Computed values

formula & space group & method & lattice constant a [Å] & c lattice constant [Å] & calculated density [g/cm^3] & mean NN distance [Å] \\
\hline
Zr2Pt3S5Se5 & P3m1 & r²SCAN+D3(BJ) & 3.669 & 27.89 & 6.757 & 2.511 \\